DFT results

r2SCAN with HSE06's shift run on amorphous Si3H2 (2.170 g/cc) (remark: a learned potential made the glass; this method failed a lab check: refractive index) finished: refractive index n at λ = 633 nm = 3.639
HSEsol run on In2TeSe (R3m) finished: calculated E_gap = 0.67 eV
r2SCAN+rVV10 run on CsNa2SbCl6 (R3) finished: energy above hull (E_hull) = 55 meV/atom, atomisation energy per atom = 3.12 eV/atom, density = 2.97 g/cm3, spin-orbit-corrected formation energy per atom = -1.748 eV/atom
DFT-r2SCAN run on SrGa2As2 (P2/m) finished: elastic tensor component C11 = 99.8 GPa, elastic tensor component C12 = 46.1 GPa, elastic tensor component C13 = 22.2 GPa, elastic tensor component C22 = 120 GPa, elastic tensor component C23 = 11.6 GPa, elastic tensor component C33 = 133 GPa
DFT-PBEsol run on CeCu2Si2 (I4/mmm) finished: electronic density of states near the Fermi level (within about 0.2 eV) = 1.310 states/eV per atom
HSEsol run on Os2Sb2TeS (P-1), -1.2% uniaxial strain parallel to [010] finished: calculated E_gap = 1.26 eV
HISS+SOC run on BiIn2GaS6 (P21/m), (010) facet, 7.6 Å thick finished: calculated minimum direct energy gap = 2.974 eV
r2SCAN+rVV10 with HSE06 band edges run on I4/mmm Ba4Sb2O (001) with a P6/mmm BaAg5 (11-21) overlayer (remark: this method failed a lab check: a barrier's change between two metals on one substrate) finished: φBn = -0.176 eV, φBp = 1.13 eV
r2SCAN+rVV10 run on P63/mmc Zr(0001) on R-3m NaLuS2(10-14) (remark: this method failed a lab check: work of separation) finished: W_sep = 1.38 J m-2
DFT-r2SCAN run on CaLaNi6Pt2B2 (P6/mmm) finished: La quadrupolar coupling constant CQ (absolute value) = 133 MHz, highest La NQR frequency = 28.6 MHz, Vzz(Ni) = 2.70 ×10²¹ V/m², EFG asymmetry (Ni) = 0.95, Ni quadrupolar coupling constant CQ (absolute value) = 10.6 MHz, highest Ni NQR frequency = 6.03 MHz
DFT-HSE06 run on NiSbAsO6 (P-31c) finished: calculated minimum vertical gap between the valence and conduction bands = 4.36 eV, calculated SOC-corrected band gap = 3.99 eV
r2SCAN+rVV10 run on KOH (Cmc21) finished: density = 2.35 g/cm3, signed distance to the hull of all other phases (positive above) = -185 meV/atom, atomisation energy per atom = 3.52 eV/atom [observed: KOH (P21/m): density 2.06 g/cm³ (298 K), cohesive energy 980.82 kJ/mol (enthalpy of atomisation at 298.15 K)]
DFT-HSE06 run on HgGa2TeS3 (P1) finished: calculated minimum vertical gap between the valence and conduction bands = 2.12 eV, calculated SOC-corrected band gap = 2.06 eV, calculated direct gap Eg,dir with spin-orbit coupling included = 2.06 eV
r2SCAN+rVV10 run on Cu2GaAlTe4 (I-42m) finished: enthalpy of formation = -0.35 eV/atom
r2SCAN+rVV10 run on Pm-3m LuPd(100) on Fm-3m NaCl(100), fit 2 finished: d_min (film–substrate) = 2.81 Å, interface dipole = 1.61 eV
DFT-r2SCAN run on LaCu5Au7 (Imm2) finished: average Bader charge of La = 1.75 e, average Bader charge of Cu = 0.23 e, average Bader charge of Au = -0.41 e